Computed values

* Au2O3 [Fdd2, No. 43]: r²SCAN with spin–orbit coupling VB spin splitting 30 meV, spin splitting of the conduction band 85 meV
* Rb2Ca2USe6 [C2/m]: r²SCAN with spin–orbit coupling VB spin splitting 0.00 meV, linear-in-k valence-band spin-splitting parameter 0.00 eV Å, spin splitting of the conduction band 0.00 meV, spin-splitting parameter α of the conduction band 0.00 eV Å